| Formula | Space group | Case | Theory | Remark | Result |
|---|---|---|---|---|---|
| HgBeS₂ | Pna2₁ | Be self-interstitial (Beᵢ) | r²SCAN with HSE06 band edges | - | number of unpaired electrons (q = +2) 0.00; number of unpaired electrons (q = +1) 1; number of unpaired electrons (q = 0) 0.00 |
| CuAu-ordered Ga₀.₅Al₀.₅N | - | substitutional C on the N site (C(N)) | r²SCAN with HSE06 band edges | - | number of unpaired electrons (q = +1) 2; number of unpaired electrons (q = 0) 1; number of unpaired electrons (q = -1) 0.00 |
| Hf2ON2 | I4/mmm | S on N's site | r²SCAN with HSE06 band edges | - | number of unpaired electrons (q = +1) 0.00; number of unpaired electrons (q = 0) 1; number of unpaired electrons (q = -1) 0.00 |
| cuspidine (Ca₄Si₂O₇F₂) | - | substitutional Mn on the Ca site (Mn(Ca)), on the 4e position, fractional coordinates 0.03, 0.08, 0.32 | r²SCAN with HSE06 band edges | - | number of unpaired electrons (q = +2) 3; number of unpaired electrons (q = +1) 4; number of unpaired electrons (q = 0) 5 |
| SrV₂O₆ (strontium metavanadate) | C2/m | substitutional Li on the Sr site (Li(Sr)) | r²SCAN with HSE06 band edges | further charges may be stable; The perfect crystal gains by a distortion that a defect or a carrier set off in another calculation, so it is probably unstable at 0 K, and these numbers are for the undistorted form | number of unpaired electrons (q = +2) 1; number of unpaired electrons (q = +1) 0.00; number of unpaired electrons (q = -1) 0.00 |
| Cu6NbVTe8 | P-42m | Nb vacancy | r²SCAN+rVV10 with HSE06 band edges | further charges may be stable | number of unpaired electrons (q = +1) 0.00; number of unpaired electrons (q = 0) 1; number of unpaired electrons (q = -1) 2; number of unpaired electrons (q = -2) 3 |
| YAgSe₂ | P2₁2₁2₁ | Se self-interstitial (Seᵢ) | r²SCAN with HSE06 band edges | further charges may be stable | number of unpaired electrons (q = 0) 0.00; number of unpaired electrons (q = -1) 1; number of unpaired electrons (q = -2) 0.00 |
| ordered ZnGe₀.₅Si₀.₅N₂ | P2₁ | vacant Zn site (Va(Zn)), Wyckoff position 2a (0.08, 0, 0.37) | r²SCAN with HSE06 band edges | further charges may be stable | number of unpaired electrons (q = -1) 1; number of unpaired electrons (q = -2) 0.00 |